SnRh2La (space group R-3m) was studied in DFT-r2SCAN, where its electrons per atom (filled shells, Sn 5s) equals 1.3, its band centre from the Fermi level (filled shells, Sn 5s) equals -8.22 eV, its electrons per atom (filled shells, Sn 5p) equals 2.7 and its band centre from the Fermi level (filled shells, Sn 5p) equals -3.25 eV.

Ca3PdIn3Ge2 (space group P-62m) was studied in DFT-r2SCAN, where its electrons per atom (filled shells, Pd 4d) equals 9.4, its band centre from the Fermi level (filled shells, Pd 4d) equals -3.06 eV, its electrons per atom (filled shells, In 5s) equals 1.2, its band centre from the Fermi level (filled shells, In 5s) equals -5.71 eV, its electrons per atom (filled shells, In 5p) equals 2.4 and its band centre from the Fermi level (filled shells, In 5p) equals -2.83 eV.

Within DFT-r2SCAN, Sr22Nb10O47 (space group P1) is found to have an electrons per atom (filled shells, Nb 4d) of 2.6, a band centre from the valence band top (filled shells, Nb 4d) of -3.75 eV, an electrons per atom (filled shells, O 2p) of 5.1 and a band centre from the valence band top (filled shells, O 2p) of -2.30 eV.

Pt3Pd2La (space group P6/mmm) was studied in DFT-r2SCAN, where its electrons per atom (filled shells, La 5d) equals 1.9, its band centre from the Fermi level (filled shells, La 5d) equals -3.19 eV, its electrons per atom (filled shells, La 4f) equals 0.2, its band centre from the Fermi level (filled shells, La 4f) equals -2.28 eV, its electrons per atom (filled shells, Pd 4d) equals 9.2 and its band centre from the Fermi level (filled shells, Pd 4d) equals -2.98 eV.

Within r2SCAN+rVV10, ZnTe (space group P6422) is found to have an electrons per atom (filled shells, Zn 3d) of 10, a band centre from the valence band top (filled shells, Zn 3d) of -7.27 eV, an electrons per atom (filled shells, Te 5s) of 1.9, a band centre from the valence band top (filled shells, Te 5s) of -11.42 eV, an electrons per atom (filled shells, Te 5p) of 5.0 and a band centre from the valence band top (filled shells, Te 5p) of -2.77 eV.

TiGdBa3S6 (space group R-3c) was studied in r2SCAN+rVV10, where its electrons per atom (filled shells, Ba 5p) equals 6.0, its band centre from the valence band top (filled shells, Ba 5p) equals -13.22 eV, its electrons per atom (filled shells, Gd 5d) equals 1.9, its electrons per atom (filled shells, Gd 4f) equals 7.1, its band centre from the valence band top (filled shells, Gd 4f) equals -5.16 eV and its electrons per atom (filled shells, Ti 3d) equals 2.6.

InBi4Te7 (space group P-3m1) was studied in r2SCAN+rVV10, where its electrons per atom (filled shells, Te 5s) equals 1.8, its band centre from the Fermi level (filled shells, Te 5s) equals -11.16 eV, its electrons per atom (filled shells, Te 5p) equals 4.3 and its band centre from the Fermi level (filled shells, Te 5p) equals -2.69 eV.

Ta3Bi2S6 (space group P6_3/mcm) was studied in DFT-r2SCAN, where its electrons per atom (filled shells, Bi 6s) equals 1.9, its band centre from the Fermi level (filled shells, Bi 6s) equals -10.91 eV, its electrons per atom (filled shells, Bi 6p) equals 2.8, its band centre from the Fermi level (filled shells, Bi 6p) equals -2.79 eV, its electrons per atom (filled shells, Ta 5d) equals 4.0 and its electrons per atom (filled shells, S 3p) equals 4.5.

Within r2SCAN+rVV10, MgPb3Cl8 (space group R-3m) is found to have an electrons per atom (filled shells, Pb 6s) of 2.0, a band centre from the valence band top (filled shells, Pb 6s) of -5.88 eV, an electrons per atom (filled shells, Pb 6p) of 1.2, an electrons per atom (filled shells, Cl 3p) of 5.5 and a band centre from the valence band top (filled shells, Cl 3p) of -1.89 eV.

CrNaCl4 (space group C2/c) was studied in r2SCAN+U+rVV10, where its electrons per atom (filled shells, Cr 3d) equals 4.4, its band centre from the valence band top (filled shells, Cr 3d) equals -2.26 eV, its electrons per atom (filled shells, Cl 3p) equals 5.5 and its band centre from the valence band top (filled shells, Cl 3p) equals -1.99 eV.